[r2SCAN] Y5Zn2Sb [I4/mcm]: number of interstitial electrons per formula unit = 0.27
[r2SCAN] Y5Pd2Au [I4/mcm]: number of interstitial electrons per formula unit = 0.14
[r2SCAN] CaLa2Mg6 [P6/mmm]: number of interstitial electrons per formula unit = 0.56
[r2SCAN+rVV10] Fr8Br4Cl3 [C2/m]: number of interstitial electrons per formula unit = 0.28
[r2SCAN] intermetallic Zr5Fe3 [P4/mmm]: number of interstitial electrons per formula unit = 0.02
[r2SCAN+rVV10] Y3Se [P-6m2]: number of interstitial electrons per formula unit = 0.15
[r2SCAN+rVV10] Y6As5 [C2/m]: number of interstitial electrons per formula unit = 0.18
[r2SCAN+rVV10] Ca6Te5 [C2/m]: number of interstitial electrons per formula unit = 0.81
[r2SCAN] intermetallic Y4Mg5 [I4/mmm]: number of interstitial electrons per formula unit = 0.55
[r2SCAN+rVV10] cesium rubidium oxide (Cs11RbO3) [Pmn2_1]: number of interstitial electrons per formula unit = 0.26
[r2SCAN] C2 O1 Sc6 [Pnnm]: number of interstitial electrons per formula unit = 0.51
[r2SCAN] intermetallic Y10FeAl3 [P6_3/mmc]: number of interstitial electrons per formula unit = 0.82
[r2SCAN+rVV10] Ba8 Ge1 N2 [C2/m]: number of interstitial electrons per formula unit = 0.48
[r2SCAN+U] Sc4Np4O11 [Pm]: number of interstitial electrons per formula unit = 0.28
[r2SCAN] intermetallic BaCa2MgRh [P4/mmm]: number of interstitial electrons per formula unit = 0.05
[r2SCAN] Sc5N4 [R-3m]: number of interstitial electrons per formula unit = 0.67